According to HSE06 hybrid DFT, TiMo2Si2C5 (space group R3m) (-2% biaxial strain in the (0001) plane) has a density of states within about 0.2 eV of the Fermi level of 0.359 states/eV per atom, an energy relative to the unstrained cell of 12.31 meV/atom and a mean in-plane stress, positive in tension of -8.604 GPa.
According to DFT (PBEsol), TiSe (space group P63/mmc) has a density of states within about 0.2 eV of the Fermi level of 0.578 states/eV per atom and a mean Fermi velocity of 2.679 10⁵ m/s.
At the DFT (PBEsol) level, intermetallic Y₃RuAl₃Sn₂ (space group P6̄2m, hexagonal) (with the lattice vectors of Sc₃RuAl₃Sn₂) shows a density of states within about 0.2 eV of the Fermi level of 0.401 states/eV per atom.
At the r²SCAN-L level, CaRhSe3 (space group Cmcm) (+2% biaxial strain in the (001) plane) shows a density of states within about 0.2 eV of the Fermi level of 0.648 states/eV per atom.
At the rev-vdW-DF2 level, Ba4Se3 (space group R-3m) shows a density of states within about 0.2 eV of the Fermi level of 0.416 states/eV per atom, a shear modulus (Hill average) of 12.20 GPa, a Young's modulus (Hill average) of 31.74 GPa, a Poisson's ratio (Hill average) of 0.300, a longitudinal speed of sound in a polycrystal of 3.108 km/s and a transverse speed of sound in a polycrystal of 1.660 km/s.
At the HSE06 hybrid DFT level, intermetallic Ni₃Ag₂CuSn₂ (space group Pm, monoclinic) shows a density of states within about 0.2 eV of the Fermi level of 0.330 states/eV per atom.
At the WC level, A15 V₃Au (space group Pm3̄n, cubic) shows a density of states within about 0.2 eV of the Fermi level of 1.782 states/eV per atom, a shear modulus (Hill average) of 71.64 GPa, a Young's modulus (Hill average) of 193.1 GPa, an elastic constant C11 of 379.0 GPa, an elastic constant C12 of 127.6 GPa and an elastic constant C44 of 48.26 GPa.
According to HSE06 hybrid DFT, intermetallic Mg₂AuSn (space group P4/mmm, tetragonal) (remark: doubtful) has a density of states within about 0.2 eV of the Fermi level of 0.306 states/eV per atom.